DFT results

According to HSE06, Bi4FeS7 (C2/m) has a maximum hole effective mass over all directions of 1.6 m_0, a density of states effective mass of holes of 2.3 m_0 and a N_v at room temperature of 8.6e+19 per cm³.